With PET-MAD-S 1.6 (machine-learned potential), we obtain for Na2BaP2 (space group I4/mmm) a min. optical phonon freq. at Γ (imag. as negative) of 102.2 cm^-1. Calculations on AuIn2Y (space group I4/mmm, tetragonal) with r2SCAN meta-GGA yield an elastic stiffness constant C11 of 117 GPa, an elastic stiffness constant C12 of 43.4 GPa, an elastic stiffness constant C13 of 58.0 GPa, an elastic stiffness constant C33 of 108 GPa, an elastic stiffness constant C44 of 44.7 GPa and an elastic stiffness constant C66 of 22.0 GPa. With PBEsol+DMFT, we obtain for Co2B (space group P63/mmc) a maximum dynamically screened moment of a d shell in the paramagnetic state of 0.415 μB, a largest equal-time local magnetic moment of any d shell of 1.478 μB and a mass enhancement m*/m of 1.752. Calculations on Ag5Al5Sr2 (space group Amm2, orthorhombic) with r2SCAN meta-GGA yield a mean Sr Bader volume of 21.0 Å3, a mean Ag Bader volume of 28.2 Å3 and a mean Al Bader volume of 14.2 Å3. Calculations on amorphous Zr76Y24 oxide with r2SCAN+rVV10 (remark: a learned potential made the glass) yield an amorphous limit of thermal conductivity (Cahill–Pohl) at 300 K of 1.0 W/(m·K), a Cahill–Pohl κ_min(T → ∞) of 1.2 W/(m·K), a longitudinal wave velocity of 5.87 km s⁻¹ and a transverse elastic wave velocity of 3.07 km s⁻¹. Calculations on Au2MgY3 (space group P4/mmm, tetragonal) with r2SCAN meta-GGA yield a DOS at the Fermi level of 0.67 per eV per atom. With r2SCAN with HSE06 band edges, we obtain for S on F's site in Cs2HfF6 (space group P-3m1) (remark: further charges may be stable) a no. of unpaired electrons for defect charge +3 of 0.00, a no. of unpaired electrons for defect charge +1 of 0.00, a no. of unpaired electrons for defect charge 0 of 1 and a no. of unpaired electrons for defect charge -1 of 0.00. With r2SCAN+rVV10 shifted to the HSE06 gap, we obtain for Fr2US3 (space group C2/m) a calculated energy difference ΔE (absorption onset minus band gap) of 0.17 eV, an optical absorption edge at 10 μm⁻¹ (direct transitions only) of 3.91 eV, an optical absorption coefficient for vertical transitions at a wavelength of 589 nm of 0.00 per μm and an ideal PCE at 0.5 μm absorber thickness (direct transitions only) of 9.9 %. With r2SCAN meta-GGA, we obtain for Cu3GaGe (space group Pmmn) a worst-axis resistivity scaling figure of merit ρ_0 × λ of 13.5 ×10⁻¹⁶ Ω m². With r2SCAN meta-GGA, we obtain for IrMnNbNi (space group Pmmm, orthorhombic) a worst-axis resistivity scaling figure of merit ρ_0 × λ of 13.8 ×10⁻¹⁶ Ω m² and a spin polarization P of the electric current of -55 %. With rVV10, we obtain for α-oxygen (4.5 GPa) an atomic volume of 12.7 Å³ per atom. Calculations on HfNbSi (space group P4/nmm, tetragonal) with r2SCAN meta-GGA yield a DOS at the Fermi level of 0.40 per eV per atom. With r2SCAN meta-GGA, we obtain for SrLaNi10 (space group Pmmm) a mean net atomic charge of Sr from Bader analysis of 1.29 e, a mean net atomic charge of La from Bader analysis of 1.44 e and a mean net atomic charge of Ni from Bader analysis of -0.27 e. Calculations on hexagonal V2AlC(0001) on tetragonal CsAuCl3(112) with r2SCAN+rVV10 with HSE06 band edges (remark: this method failed a lab check: a barrier's change between two metals on one substrate) yield a Schottky barrier Φ_n of -0.01 eV and a Schottky barrier Φ_p of 0.85 eV. Calculations on Ag2GeMgTe4 (space group I-42m, tetragonal) with r2SCAN+rVV10 yield a silver phonon band centre of 82 cm^-1, a magnesium phonon band centre of 210 cm^-1, a germanium phonon band centre of 175 cm^-1 and a tellurium phonon band centre of 105 cm^-1. With PET-MAD-S 1.6 (machine-learned potential), we obtain for Al5Ir4Pt (space group P4/mmm, tetragonal) (remark: doubtful: it relaxed to a cell whose proportions differ from the given one's by over 8%) an elastic stiffness coefficient c44 of 123.7 GPa, a Poisson's ratio (Hill) of 0.308, a longitudinal acoustic velocity (polycrystalline average) of 4.808 km s⁻¹, a v_t (polycrystal) of 2.530 km s⁻¹ and a Debye temperature from elastic constants of 352.3 K.